BaWO₄ (barium tungstate) (P2₁/m) by r2SCAN → principal EFG component Vzz at the Ba site 11.4 ×10²¹ V/m², ηQ(Ba) 0.67, magnitude of the Ba quadrupole coupling constant 65.0 MHz, max. NQR freq. (Ba) 34.8 MHz, principal EFG component Vzz at the W site 51.3 ×10²¹ V/m², ηQ(W) 0.18
monoclinic hafnium oxide, Mnᵢ center, in the growth limit that most favours this defect by r2SCAN with HSE06 band edges (remark: further charges may be stable) → formation energy at the VBM for charge state -2 14.30 eV, formation energy at the VBM for charge state -3 20.03 eV
CsNa₂BSe₃ (Pmmn) by r2SCAN+rVV10 → ΔE_hull 6 meV/atom, cohesive energy 3.50 eV per atom, theoretical density 3.60 g cm⁻³
junction between β-Ga1.75Al0.25O3 and β-Ga1.75In0.25O3, coherently strained to (−201)-oriented β-Ga1.75In0.25O3 by a dielectric-dependent hybrid + spin-orbit coupling (remark: this method failed a lab check: barrier for holes) → Ev(β-Ga1.75Al0.25O3) - Ev(β-Ga1.75In0.25O3) -0.0708 eV